Computed values

With r2SCAN+rVV10, we obtain for a-Si-Na-Ba-O (cation ratio Si:Na:Ba = 65:22:13) (remark: a learned potential made the glass) a vibrational specific heat (harmonic, T = 500 K) of 0.792 J/g·K and a vibrational specific heat (harmonic, T = 600 K) of 0.834 J/g·K.

With r2SCAN+rVV10, we obtain for a-Hf-Y-O (cation ratio Hf:Y = 60:40) (remark: a learned potential made the glass) a vibrational specific heat (harmonic, T = 500 K) of 0.368 J/g·K and a vibrational specific heat (harmonic, T = 600 K) of 0.379 J/g·K.

With r2SCAN+rVV10, we obtain for amorphous Bi-doped TiO2 (9 cation % Bi) (remark: a learned potential made the glass) a vibrational specific heat (harmonic, T = 500 K) of 0.698 J/g·K and a vibrational specific heat (harmonic, T = 600 K) of 0.723 J/g·K.

With r2SCAN meta-GGA, we obtain for amorphous Fe77P23 (remark: a learned potential made the glass) a vibrational specific heat (harmonic, T = 100 K) of 0.252 J/g·K, a vibrational specific heat (harmonic, T = 150 K) of 0.347 J/g·K, a vibrational specific heat (harmonic, T = 200 K) of 0.400 J/g·K, a vibrational specific heat (harmonic, T = 250 K) of 0.430 J/g·K, a vibrational specific heat (harmonic, T = 300 K) of 0.448 J/g·K and a vibrational specific heat (harmonic, T = 400 K) of 0.468 J/g·K.

Calculations on amorphous Al59Si22La19 oxide with r2SCAN+rVV10 (remark: a learned potential made the glass) yield a vibrational specific heat (harmonic, T = 100 K) of 0.214 J/g·K, a vibrational specific heat (harmonic, T = 150 K) of 0.334 J/g·K, a vibrational specific heat (harmonic, T = 200 K) of 0.434 J/g·K, a vibrational specific heat (harmonic, T = 250 K) of 0.516 J/g·K, a vibrational specific heat (harmonic, T = 300 K) of 0.581 J/g·K and a vibrational specific heat (harmonic, T = 400 K) of 0.674 J/g·K.

With r2SCAN+rVV10, we obtain for a-IGTO (In:Ga:Sn = 47:30:23) (remark: a learned potential made the glass) a vibrational specific heat (harmonic, T = 100 K) of 0.170 J/g·K, a vibrational specific heat (harmonic, T = 150 K) of 0.250 J/g·K, a vibrational specific heat (harmonic, T = 200 K) of 0.312 J/g·K, a vibrational specific heat (harmonic, T = 250 K) of 0.358 J/g·K, a vibrational specific heat (harmonic, T = 300 K) of 0.391 J/g·K and a vibrational specific heat (harmonic, T = 400 K) of 0.434 J/g·K.

With r2SCAN+rVV10, we obtain for a-Hf-Al-Zr-Ti-O (cation ratio Hf:Al:Zr:Ti = 60:19:16:5) (remark: a learned potential made the glass) a vibrational specific heat (harmonic, T = 500 K) of 0.400 J/g·K and a vibrational specific heat (harmonic, T = 600 K) of 0.415 J/g·K.

With r2SCAN+rVV10, we obtain for a-Pb-W-Te-O (cation ratio Pb:W:Te = 46:40:14) (remark: a learned potential made the glass; the cells have voids) a vibrational specific heat (harmonic, T = 100 K) of 0.148 J/g·K, a vibrational specific heat (harmonic, T = 150 K) of 0.191 J/g·K, a vibrational specific heat (harmonic, T = 200 K) of 0.222 J/g·K, a vibrational specific heat (harmonic, T = 250 K) of 0.245 J/g·K, a vibrational specific heat (harmonic, T = 300 K) of 0.263 J/g·K and a vibrational specific heat (harmonic, T = 400 K) of 0.287 J/g·K.

With r2SCAN meta-GGA, we obtain for iron-cobalt-scandium metallic glass (69 at.% Fe, 16 at.% Co and 15 at.% Sc) (remark: a learned potential made the glass; some cells are partly ordered) a vibrational specific heat (harmonic, T = 500 K) of 0.444 J/g·K and a vibrational specific heat (harmonic, T = 600 K) of 0.447 J/g·K.

Calculations on non-crystalline Si–Sr–O–N (30.8 at.% Si, 13.2 at.% Sr, 18.5 at.% O and 37.5 at.% N) with r2SCAN+rVV10 (remark: a learned potential made the glass) yield a vibrational specific heat (harmonic, T = 500 K) of 0.712 J/g·K and a vibrational specific heat (harmonic, T = 600 K) of 0.753 J/g·K.

Calculations on a-Ti-La-Al-O (cation ratio Ti:La:Al = 57:31:12) with r2SCAN+rVV10 (remark: a learned potential made the glass) yield a vibrational specific heat (harmonic, T = 100 K) of 0.204 J/g·K, a vibrational specific heat (harmonic, T = 150 K) of 0.313 J/g·K, a vibrational specific heat (harmonic, T = 200 K) of 0.397 J/g·K, a vibrational specific heat (harmonic, T = 250 K) of 0.461 J/g·K, a vibrational specific heat (harmonic, T = 300 K) of 0.508 J/g·K and a vibrational specific heat (harmonic, T = 400 K) of 0.568 J/g·K.

With r2SCAN+rVV10, we obtain for a-Si35.6B6.8O9.8N47.8 (remark: a learned potential made the glass) a vibrational specific heat (harmonic, T = 100 K) of 0.169 J/g·K, a vibrational specific heat (harmonic, T = 150 K) of 0.321 J/g·K, a vibrational specific heat (harmonic, T = 200 K) of 0.466 J/g·K, a vibrational specific heat (harmonic, T = 250 K) of 0.595 J/g·K, a vibrational specific heat (harmonic, T = 300 K) of 0.705 J/g·K and a vibrational specific heat (harmonic, T = 400 K) of 0.875 J/g·K.

With r2SCAN+rVV10, we obtain for amorphous Zn50Ge26Si24 oxide (remark: a learned potential made the glass) a vibrational specific heat (harmonic, T = 100 K) of 0.235 J/g·K, a vibrational specific heat (harmonic, T = 150 K) of 0.341 J/g·K, a vibrational specific heat (harmonic, T = 200 K) of 0.424 J/g·K, a vibrational specific heat (harmonic, T = 250 K) of 0.489 J/g·K, a vibrational specific heat (harmonic, T = 300 K) of 0.539 J/g·K and a vibrational specific heat (harmonic, T = 400 K) of 0.609 J/g·K.

Calculations on a-Hf-Ti-La-O (cation ratio Hf:Ti:La = 65:19:16) with r2SCAN+rVV10 (remark: a learned potential made the glass) yield a vibrational specific heat (harmonic, T = 500 K) of 0.367 J/g·K and a vibrational specific heat (harmonic, T = 600 K) of 0.379 J/g·K.

With r2SCAN+rVV10, we obtain for a-Al-Si-Mg-O (cation ratio Al:Si:Mg = 57:23:20) (remark: a learned potential made the glass) a vibrational specific heat (harmonic, T = 500 K) of 1.02 J/g·K and a vibrational specific heat (harmonic, T = 600 K) of 1.07 J/g·K.

Calculations on amorphous Zn50Ga23Sn15W12 oxide with r2SCAN+rVV10 (remark: a learned potential made the glass) yield a vibrational specific heat (harmonic, T = 500 K) of 0.495 J/g·K and a vibrational specific heat (harmonic, T = 600 K) of 0.511 J/g·K.

With r2SCAN+rVV10, we obtain for a-(Si0.64Ge0.36)O2 (remark: a learned potential made the glass) a vibrational specific heat (harmonic, T = 500 K) of 0.792 J/g·K and a vibrational specific heat (harmonic, T = 600 K) of 0.839 J/g·K.

Calculations on a-Al-La-Hf-O (cation ratio Al:La:Hf = 38:32:30) with r2SCAN+rVV10 (remark: a learned potential made the glass) yield a vibrational specific heat (harmonic, T = 500 K) of 0.435 J/g·K and a vibrational specific heat (harmonic, T = 600 K) of 0.450 J/g·K.

With r2SCAN+rVV10, we obtain for a-ZTO (Sn:Zn = 51:49) (remark: a learned potential made the glass) a vibrational specific heat (harmonic, T = 500 K) of 0.484 J/g·K and a vibrational specific heat (harmonic, T = 600 K) of 0.498 J/g·K.

Calculations on a-Bi-La-W-Te-O (cation ratio Bi:La:W:Te = 41:30:19:10) with r2SCAN+rVV10 (remark: a learned potential made the glass) yield a vibrational specific heat (harmonic, T = 500 K) of 0.316 J/g·K and a vibrational specific heat (harmonic, T = 600 K) of 0.324 J/g·K.

With r2SCAN+rVV10, we obtain for amorphous germanium-selenium-sulfur (38 at.% Ge, 34 at.% Se and 28 at.% S) (remark: a learned potential made the glass) a vibrational specific heat (harmonic, T = 500 K) of 0.381 J/g·K and a vibrational specific heat (harmonic, T = 600 K) of 0.385 J/g·K.

With r2SCAN+rVV10, we obtain for a-Si21.8B19.3O31.8N27.1 (remark: a learned potential made the glass) a vibrational specific heat (harmonic, T = 100 K) of 0.232 J/g·K, a vibrational specific heat (harmonic, T = 150 K) of 0.388 J/g·K, a vibrational specific heat (harmonic, T = 200 K) of 0.531 J/g·K, a vibrational specific heat (harmonic, T = 250 K) of 0.658 J/g·K, a vibrational specific heat (harmonic, T = 300 K) of 0.769 J/g·K and a vibrational specific heat (harmonic, T = 400 K) of 0.946 J/g·K.

Calculations on amorphous silicon-arsenic-tellurium-selenium (24 at.% Si, 30 at.% As, 26 at.% Te and 20 at.% Se) with r2SCAN+rVV10 (remark: a learned potential made the glass) yield a vibrational specific heat (harmonic, T = 100 K) of 0.199 J/g·K, a vibrational specific heat (harmonic, T = 150 K) of 0.243 J/g·K, a vibrational specific heat (harmonic, T = 200 K) of 0.268 J/g·K, a vibrational specific heat (harmonic, T = 250 K) of 0.283 J/g·K, a vibrational specific heat (harmonic, T = 300 K) of 0.293 J/g·K and a vibrational specific heat (harmonic, T = 400 K) of 0.303 J/g·K.

Calculations on amorphous Ge50Sb20Te30 with r2SCAN+rVV10 (remark: a learned potential made the glass) yield a vibrational specific heat (harmonic, T = 100 K) of 0.187 J/g·K, a vibrational specific heat (harmonic, T = 150 K) of 0.217 J/g·K, a vibrational specific heat (harmonic, T = 200 K) of 0.231 J/g·K, a vibrational specific heat (harmonic, T = 250 K) of 0.238 J/g·K, a vibrational specific heat (harmonic, T = 300 K) of 0.242 J/g·K and a vibrational specific heat (harmonic, T = 400 K) of 0.246 J/g·K.